Calculated properties

Crystal; Symmetry; Case; Functional; Remark; Result
AuF₂ (gold fluoride); Cmce; -1% strain applied along the [001] axis; HSE06+D3(BJ); -; lowest zone-centre optic mode frequency (negative when imaginary) -417.2 1/cm
kapellasite (Cu₃Zn(OH)₆Cl₂); -; -; r²SCAN+U+rVV10; -; "energy above the convex hull 5 meV per atom; ρ 3.72 g cm⁻³"
La₄SiAs₂S; P2/m; -; r²SCAN+rVV10; -; "occupied As 4s band center relative to the Fermi level -9.88 eV; number of electrons in occupied 4p states per As atom 3.8; occupied As 4p band center relative to the Fermi level -1.94 eV; number of electrons in occupied 3p states per S atom 4.7; occupied S 3p band center relative to the Fermi level -3.75 eV"
Ho₃As₂S; Immm; -; r²SCAN+rVV10; 4f moments left out; net spin moment 0.0 μB per atom
InAlTe₃ (indium aluminum telluride); Cc; at 600 kelvin; r²SCAN+rVV10; -; "lattice contribution to the thermal conductivity along a within one grain of size 100 nm 0.87 W/m·K; intragrain lattice thermal conductivity along b for a grain size of 100 nm 0.64 W/m·K; κL along c in a single 100 nm grain 1.0 W/m·K"
Fe-Ru-Ir compound FeRu₂Ir₉; P4/mmm; -; DFT (r2SCAN); -; "number of electrons in occupied 3d states per Fe atom 6.5; occupied Fe 3d band center relative to the Fermi level -3.59 eV; number of electrons in occupied 4d states per Ru atom 7.2; occupied Ru 4d band center relative to the Fermi level -3.43 eV; number of electrons in occupied 5d states per Ir atom 7.8; occupied Ir 5d band center relative to the Fermi level -3.84 eV"
C13H9Cl2N5; P-1; -; r²SCAN+rVV10 shifted to the HSE06 gap; -; "photon energy hν at the 1 per micron onset of direct absorption 4.21 eV; calculated blueshift of the absorption onset from the bandgap 0.07 eV; photon energy hν at the 10 per micron onset of direct absorption 4.42 eV; α at 589 nm (direct transitions only) 0.00 per μm; photovoltaic efficiency limit of a 0.5 μm film from direct optical transitions 0.0 %"
wurtzite GaN; P63mc; Ga on N's site; r²SCAN with HSE06 band edges; further charges may be stable; "zero-phonon line for electron capture in charge state +2 2.04 eV; mean phonon energy ħω for electron capture at q = +2 37 meV"